Simulation summary

trigonal ordered Ge₀.₇₅Si₀.₂₅ in P3m1
functional: PET-OMAD-S (machine-learned potential)
volume of the conventional unit cell: 176.0 Å³
number of atoms in the cell: 8
volume per atom: 22.00 Å³